Computed values

We ran r²SCAN on Sc<sub>2</sub>AlCrS<sub>6</sub> (No. 146) and found that its electron mass m* in the basal (ab) plane is 2.3 m_e and its m<sub>e</sub>* along c is 1.6 m_e.